Calculated properties

We ran r2SCAN+rVV10 on amorphous Sn69W16Zn15 oxide (remark: a learned potential made the glass) and found that its constant-volume specific heat (harmonic approximation, 500 K) is 0.434 J g⁻¹ K⁻¹ and its constant-volume specific heat (harmonic approximation, 600 K) is 0.449 J g⁻¹ K⁻¹.